First-principles data

We ran PET-OMAD-S (machine-learned potential) on MgCaO2 (Pmmn) and found that its cell volume (8 atoms) is 91.85 Å³ and its volume per atom is 11.48 Å³.
When rock-salt BaO is calculated with PET-MAD-S 1.6+D3(BJ) (machine-learned potential), the cell volume is 168.2 Å³, the number of atoms in the cell is 8 and the volume per atom is 21.02 Å³.
We ran PBEsol on Sc2AsBi (R-3m) and found that its cell volume (hexagonal axes) is 274.0 Å³ and its number of atoms in the cell is 12.
We ran OFR2 on cubic TiH2 and found that its cell volume (12 atoms) is 84.12 Å³ and its volume per atom is 7.010 Å³.